First-principles data

* zinc-blende ZnO: PBE+D3(BJ) unit-cell volume 97.02 Å³, number of atoms in the cell 8, volume per atom 12.13 Å³
* rhombohedral Ta4Mo (space group R-3m): SCAN+rVV10 unit cell volume (hexagonal axes, Z = 3) 255.2 Å³, volume per atom 17.01 Å³
* tetragonal LaCo6As2 (space group P4/mmm): DFT-PBEsol unit-cell volume 126.0 Å³, number of formula units Z 1, volume per atom 14.00 Å³
* monoclinic NbBr4 (space group C2/m): rev-vdW-DF2 cell volume 578.5 Å³, number of atoms in the cell 20
* monoclinic Ag3Ta5S12 (space group Cm): DFT (r2SCAN) volume of the conventional unit cell (Z = 2) 832.8 Å³
* monoclinic GaCl3 (space group C2/m): PET-MAD (a learned potential that was trained on r2SCAN), at its own relaxed structure and not DFT's cell volume 490.9 Å³, number of atoms in the cell 16
* CoNi2RhAl4 (space group Imma): DFT-PBEsol cell volume 386.0 Å³, number of atoms in the cell 32
* rhombohedral LiMg2Cd3O8 (space group R3m): SevenNet-0 (machine-learned potential) unit cell volume (hexagonal axes, 42 atoms) 552.6 Å³, volume per atom 13.16 Å³
* trigonal GaAl5PAs5 (space group P3m1): GFN1-xTB (tight binding) cell volume 207.4 Å³, number of formula units Z 1
* B19 TiPt (space group Pmma): rMS-RPBEl cell volume 61.58 Å³, number of formula units Z 2
* rhombohedral Ag5NI2 (space group R-3m): PET-OMat-S (machine-learned potential) volume of the conventional unit cell (hexagonal axes) 558.2 Å³, number of formula units Z 3, volume per atom 23.26 Å³
* monoclinic C4H14ClErO9 (space group C2/c): r2SCAN+rVV10 cell volume (Z = 4) 1068 Å³
* Cu2PbTe3 (space group Cm): DFT (r2SCAN) cell volume 357.3 Å³, number of formula units Z 2
* rock-salt RbCl (space group Fm-3m): B3LYP volume of the unit cell 305.8 Å³, number of formula units Z 4, volume per atom 38.22 Å³
* trigonal GaBP2 (space group P3m1): revPBE volume of the conventional unit cell (4 atoms) 66.24 Å³, volume per atom 16.56 Å³
* rhombohedral Ti2RuFeO6 (space group R3): PET-OMat-S (machine-learned potential) (remark: doubtful: it relaxed to a cell whose proportions differ from the given one's by over 8%) unit cell volume (hexagonal axes) 318.2 Å³, number of atoms in the cell 30